compound & space group & case & functional & result \\
\hline
PbHg3SSe3 & P3m1 & -4.5% biaxial strain in the (0001) plane, other dimensions held & DFT (PBEsol) & E_strain 42.01 meV/atom; average in-plane stress (σxx + σyy)/2 (tensile > 0) -5.366 GPa \\
CuAu-ordered Ga2PAs & - & +1% biaxial strain in the (001) plane & r²SCAN+rVV10 & E_strain 2.267 meV/atom; average in-plane stress (σxx + σyy)/2 (tensile > 0) 1.433 GPa \\
wurtzite cadmium telluride & - & -0.75% biaxial strain in the (11-20) plane & MS1 & E_strain 0.700 meV/atom; average in-plane stress (σxx + σyy)/2 (tensile > 0) -0.440 GPa \\
Ga2SiTe & I-42d & +1% uniaxial strain along [001] & PBEsol+D3 & E_strain 0.486 meV/atom; σ_uniaxial (tensile > 0) 0.635 GPa \\
Pb4SSe2Te & P4/mmm & +0.5% biaxial strain in the (001) plane & GFN1-xTB (tight binding) & E_strain 1.122 meV/atom; average in-plane stress (σxx + σyy)/2 (tensile > 0) 1.446 GPa \\
CsTiO6I & P312 & -1% biaxial strain in the (0001) plane & DFT (PBEsol) & E_strain 2.236 meV/atom; average in-plane stress (σxx + σyy)/2 (tensile > 0) -2.084 GPa \\
Be2Zn2TeSe3 & Pm & +2% biaxial strain in the (100) plane, other dimensions held & PET-MAD-S 1.6 (machine-learned potential) & E_strain 7.669 meV/atom; average in-plane stress (σxx + σyy)/2 (tensile > 0) 2.769 GPa \\
SnSe & I4/m & -0.8% biaxial strain in the (001) plane & PET-OMat-S (machine-learned potential) & E_strain 0.247 meV/atom; average in-plane stress (σxx + σyy)/2 (tensile > 0) -0.143 GPa \\